CoMgSb<sub>2</sub> (space group No. 164) was studied in r²SCAN+rVV10, where its magnetic moment equals 0.00 μB/formula unit. Within r²SCANh, Cu16NbP15N32 (space group I-4) is found to have a net magnetic moment of 0.00 μB/formula unit. Cs2Cr3Se4 (space group Fmm2) was studied in PBE, where its magnetic moment per formula unit equals 0.00 μB. Within r²SCAN+rVV10, Ti3Pt2Be (space group P21/m) is found to have a net moment per formula unit of 0.00 μB. Co2Pt4AuCu (space group P4mm) was studied in r²SCAN, where its total magnetic moment equals 5.27 μB per formula unit. Within AM05, CrWCN (space group No. 119) (remark: another spin order may be lower) is found to have a net magnetic moment of 1.80 μB per formula unit. matlockite-type bismuth oxyiodide was studied in HSE06+D3, where its net magnetic moment equals 0.00 μB per formula unit. Within HSE06, CsLiWO4 (space group I-4) is found to have a total spin moment of 0.00 μB/formula unit. Within r²SCAN, zinc-blende magnesium selenide (space group No. 216) is found to have a magnetic moment per formula unit of 0.00 μB. Within r²SCAN+rVV10, CaBe2As2 (space group P-3m1) is found to have a magnetic moment per formula unit of 0.00 μB. LaTa3WO12 (space group Pm) was studied in r²SCAN, where its magnetic moment equals 0.00 μB/formula unit. AlSmCaO<sub>4</sub> (space group No. 107) was studied in r²SCAN (remark: 4f moments left out), where its total magnetic moment equals 0.00 μB per formula unit. Zr2O (space group Imma) was studied in r²SCAN, where its total magnetic moment equals 0.00 μB per formula unit. Within PBEsol, PbRh<sub>2</sub>Y (space group No. 225) is found to have a magnetic moment per formula unit of 0.00 μB. Within r²SCAN, Cu3GeSe4 (space group I-42m) is found to have a magnetic moment of 0.00 μB/formula unit. Within r²SCAN, ZrCrIn5 (space group P4/mmm) is found to have a total spin moment per formula unit of 0.00 μB. Within r²SCAN+rVV10, BiI<sub>2</sub>Br (space group No. 71) is found to have a total spin moment of 0.00 μB per formula unit. diiron silicide (space group No. 139) was studied in WC (remark: another spin order may be lower), where its net magnetic moment equals 2.16 μB/formula unit. Fe2CoGa (space group F-43m) was studied in LDA, where its total spin moment equals 4.7 μB/formula unit. Li4Ti3O8 (space group C2) was studied in r²SCAN+U, where its total spin moment per formula unit equals 0.00 μB. Hf<sub>3</sub>Ge<sub>2</sub> (space group No. 127) was studied in PBEsol, where its total spin moment equals 0.00 μB/formula unit. CuNa<sub>2</sub>F<sub>4</sub> (space group No. 14) was studied in LDA, where its net moment per formula unit equals 1.00 μB. Within r²SCAN, PdCs<sub>2</sub>H<sub>4</sub> (space group No. 136) is found to have a total magnetic moment per formula unit of 0.00 μB. Pt<sub>4</sub>PdNi (space group No. 123) was studied in r²SCAN, where its total spin moment equals 2.65 μB/formula unit. VLiNa<sub>2</sub>O<sub>4</sub> (space group No. 121) was studied in r²SCAN+D3, where its net magnetic moment equals 0.00 μB per formula unit. PdCo<sub>3</sub> (space group No. 44) was studied in r²SCAN (remark: another spin order may be lower), where its magnetic moment equals 5.83 μB per formula unit. MnBa<sub>2</sub>Te<sub>3</sub> (space group No. 62) was studied in r²SCAN+rVV10, where its total magnetic moment equals 0.00 μB per formula unit. PtNa<sub>2</sub>Se<sub>2</sub> (space group No. 71) was studied in r²SCAN+rVV10, where its magnetic moment equals 0.00 μB/formula unit. Within r²SCAN, RuFe<sub>5</sub>La<sub>4</sub> (space group No. 12) is found to have a magnetic moment of 0.00 μB per formula unit. Within PBEsol, Cu<sub>2</sub>SrO<sub>2</sub> (space group No. 141) is found to have a total spin moment of 0.00 μB per formula unit. Within r²SCAN, Ti10Ga3Sb3 (space group P-62m) is found to have a total magnetic moment of 0.00 μB per formula unit. FeCo<sub>2</sub>Ge (space group No. 123) was studied in r²SCAN, where its magnetic moment per formula unit equals 5.89 μB.